We ran r2SCAN with HSE06 band edges on Sn-site Sb in orthorhombic SnCdCu2Se2S2 (Fmm2, orthorhombic) and found that its 300 K emission peak width (FWHM) for capture of a VBM hole by the 0 charge state is 0.20 eV.
When O-site N in monoclinic YBS3O12 (C2/c, monoclinic) (8f (0.03, 0.25, 0.88)) is calculated with r2SCAN with HSE06 band edges, the spectral width of the emission at room temperature (e⁻ capture, initial q = 0) is 0.98 eV.
We ran r2SCAN with HSE06 band edges on Al-site Sm in topaz-type Al2GeO4F2 and found that its spectral width of the emission at room temperature (e⁻ capture, initial q = +1) is 0.84 eV.
We ran DD-RSH-CAM on O-site S in rutile GeO2 and found that its spectral width of the emission at room temperature (e⁻ capture, initial q = +1) is 0.66 eV.
When O-site C in monoclinic KPO3 (P2_1/c, monoclinic) (reduced coordinates (0.16, 0.04, 0.14), position 4e) is calculated with r2SCAN with HSE06 band edges, the spectral width of the emission at room temperature (e⁻ capture, initial q = 0) is 0.93 eV.
We ran r2SCAN with HSE06 band edges on a F-site vacancy in trigonal YF3 (P-3c1, trigonal) (Wyckoff site 12g, x = 0.07, y = 0.37, z = 0.92) (remark: further charges may be stable) and found that its 300 K emission peak width (FWHM) for capture of a VBM hole by the 0 charge state is 0.86 eV.
When Sc-site vanadium in monoclinic ordered Sc0.25Ga0.75N (Cm, monoclinic) is calculated with r2SCAN with HSE06 band edges (remark: further charges may be stable), the 300 K emission peak width (FWHM) for capture of a VBM hole by the +1 charge state is 0.53 eV.
When a Ga-site vacancy in tetragonal Ga2ZnGeN4 (I-42m, tetragonal) is calculated with r2SCAN with HSE06 band edges, the 300 K emission peak width (FWHM) for capture of a VBM hole by the -1 charge state is 0.35 eV.
We ran r2SCAN with HSE06 band edges on Y vacancy in La2YRhO6 (P21/c) (remark: further charges may be stable) and found that its spectral width of the emission at room temperature (e⁻ capture, initial q = -2) is 0.51 eV.
When Ca-site Li in monoclinic InCaF5 (C2/c, monoclinic) is calculated with r2SCAN with HSE06 band edges (remark: further charges may be stable), the spectral width of the emission at room temperature (e⁻ capture, initial q = 0) is 0.85 eV.
When an Al interstitial in alpha-Al2O3 is calculated with r2SCAN with HSE06 band edges (remark: further charges may be stable), the 300 K emission peak width (FWHM) for capture of a VBM hole by the +1 charge state is 1.00 eV.
When Sn-site Ni in hexagonal SnCuTb3S7 (P6_3, hexagonal) is calculated with r2SCAN with HSE06 band edges (remark: further charges may be stable), the spectral width of the emission at room temperature (e⁻ capture, initial q = -1) is 0.35 eV.
When a Ti interstitial in monoclinic TiAs2O7 (C2/c, monoclinic) is calculated with r2SCAN with HSE06 band edges (remark: further charges may be stable), the 300 K emission peak width (FWHM) for capture of a VBM hole by the +3 charge state is 0.65 eV.
When Cl-site O in orthorhombic Nb6LiCl19 (Pmma, orthorhombic) (4j site at (0.05, 0.5, 0.34)) is calculated with r2SCAN+rVV10 with HSE06 band edges, the 300 K emission peak width (FWHM) for capture of a VBM hole by the -1 charge state is 0.32 eV.
We ran r2SCAN with HSE06 band edges on Zr-site Ti in ordered Hf0.5Zr0.5O2 (Cmmm, orthorhombic) and found that its 300 K emission peak width (FWHM) for capture of a VBM hole by the -1 charge state is 0.71 eV.
We ran r2SCAN with HSE06 band edges on O-site N in cubic Ti3Zn2O8 (P4_332, cubic) (Wyckoff position 8c at (0.39, 0.39, 0.39)) (remark: further charges may be stable) and found that its spectral width of the emission at room temperature (e⁻ capture, initial q = 0) is 0.69 eV.
When the H interstitial in monoclinic NbCuO3 (C2/m, monoclinic) is calculated with r2SCAN with HSE06 band edges, the 300 K emission peak width (FWHM) for capture of a VBM hole by the 0 charge state is 0.40 eV.
We ran r2SCAN with HSE06 band edges on Si-site La in zinc blende Ge0.5Si0.5 and found that its 300 K emission peak width (FWHM) for capture of a VBM hole by the -1 charge state is 0.27 eV.
We ran r2SCAN+rVV10 with HSE06 band edges on a Mo-on-Te antisite defect in orthorhombic MoZnTeO6 (P2_12_12, orthorhombic) (remark: further charges may be stable) and found that its 300 K emission peak width (FWHM) for capture of a VBM hole by the +1 charge state is 0.64 eV.
When B-site Be in orthorhombic Li4CaB2O6 (Pnnm, orthorhombic) is calculated with r2SCAN with HSE06 band edges, the spectral width of the emission at room temperature (e⁻ capture, initial q = 0) is 0.73 eV.